DFT results

SrCaZnAs2 [Cmc21]
functional: hybrid DFT (HSE06)
computed minimum direct band gap: 1.46 eV
computed band gap with SOC: 1.23 eV

CsAs2Se4 [P-1]
functional: hybrid DFT (HSE06)
computed minimum direct band gap: 2.14 eV
computed band gap with SOC: 1.93 eV

mozartite CaMnSiO4(OH)
functional: r²SCAN+U
computed minimum direct band gap: 1.62 eV

K3Cu3Ta2S8 [C2/c]
functional: hybrid DFT (HSE06)
computed minimum direct band gap: 3.33 eV
computed band gap with SOC: 3.17 eV
computed SOC-corrected minimum direct gap: 3.30 eV

KTaOBr4 [C2]
functional: hybrid DFT (HSE06)
computed minimum direct band gap: 3.28 eV
computed band gap with SOC: 3.09 eV
computed SOC-corrected minimum direct gap: 3.11 eV

C26H46Si2 [P-1]
functional: hybrid DFT (HSE06)
computed minimum direct band gap: 6.27 eV
computed band gap with SOC: 6.25 eV

CsNaRhCl6 [P312]
functional: r²SCAN+rVV10
computed minimum direct band gap: 0.22 eV

CuInSiTe4 [I-4]
functional: HSE06+D3
computed minimum direct band gap: 1.75 eV
computed band gap with SOC: 1.22 eV
crystal density: 5.96 g cm⁻³
energy above the lowest-energy combination of other phases: 6 meV/atom